First-principles data

HSE06 predicts that CdZnSe2(1 0 0) (space group P-4m2) (top layer CdSe, then ZnSe, from the bulk band edges) has a surface ionization energy of 6.1 eV. r²SCAN gives a (2 0 -1) slab of Ca3Ga2Ge4O14 (calcium gallogermanate) (space group C2) (top layer O, then Ge, from the bulk band edges) a surface ionization energy of 7.5 eV. r2SCAN+rVV10 predicts that Rb4CaBr6(01-12) (space group R-3c) (top layer half a plane of Rb, then Br, from the bulk band edges) has a surface ionization energy of 5.2 eV. r²SCAN gives Ba5V3O12F apatite(10-11) (top layer half a plane of O, then Ba, half a plane of O and O, from the bulk band edges) a surface ionization energy of 6.0 eV. PBEsol gives a (0 1 0) slab of GdNbO4 (gadolinium niobate) (space group C2/c) (5.5 Å thick) a surface ionization energy of 7.0 eV. r²SCAN gives SrCuF4(1 0 1) (space group I4/mcm) (top layer F, then Sr, from the bulk band edges) a surface ionization energy of 5.9 eV. r²SCAN gives Ba2Ag2NiO2Se2(1 0 3) (space group I4/mmm) (top layer BaAg, then OSe2, from the bulk band edges) a surface ionization energy of 3.6 eV. r²SCAN gives CdAl4As4Se(11-20) (space group R3m) (top layer CdAl4As4Se, then CdAl4As4Se, from the bulk band edges) a surface ionization energy of 5.6 eV. HISS predicts that MgCd2STe2(0 1 0) (space group Imm2) (6.6 Å thick) has a surface ionization energy of 6.3 eV. HSE06 predicts that the (010) surface of C4H16I4N2O2Pb (space group P21/c) (ending in H over HI, from the bulk band edges) has a surface ionization energy of 5.9 eV. HSE06 predicts that AgPb4O4Cl(0 0 1) (space group P4/n) (top layer half a plane of Cl, then 4 Pb, from the bulk band edges) has a surface ionization energy of 6.0 eV. r2SCAN+U predicts that MgMnGa2O6(10-17) (space group R3) (top layer O, then Ga (out of MgGa), O and GaO, from the bulk band edges) has a surface ionization energy of 8.0 eV. r2SCAN+U predicts that MgFeF4(1 0 0) (space group Cmmm) (top layer F, then MgFeF2, from the bulk band edges) has a surface ionization energy of 5.7 eV. HSE06 gives the (001) surface of CuGa3P2Se2 (space group P-4m2) (ending in half a plane of Cu over Se, from the bulk band edges) a surface ionization energy of 5.2 eV. r2SCAN+U gives the (100) surface of Rb2KFeF6 (space group Fm-3m) (ending in KFeF4 over F, from the bulk band edges) a surface ionization energy of 6.7 eV. r2SCAN+rVV10 gives the (010) surface of In2Te5(I) (space group Cc) (ending in Te over Te and Te, from the bulk band edges) a surface ionization energy of 5.3 eV.